Within PBE, for the best-conducting or the mean polarisation, SrMg2Ag (Cmcm) (wavelength: 300, thickness: 10) is found to have a lowest plasmon resonance energy (max-conductivity or avg. polarization) of 8.97 eV.
Within r2SCAN+rVV10, for the best-conducting or the mean polarisation, Ba1 Hg2 (Imma, #74) is found to have a lowest plasmon resonance energy (max-conductivity or avg. polarization) of 6.71 eV.
Within r2SCAN, for the best-conducting or the mean polarisation, Ir1 Lu1 Si1 (Pnma, #62) is found to have a lowest plasmon resonance energy (max-conductivity or avg. polarization) of 19.07 eV.
rock-salt YSe (Fm-3m) was studied in r2SCAN, for the best-conducting or the mean polarisation, where its lowest plasmon resonance energy (max-conductivity or avg. polarization) equals 2.79 eV.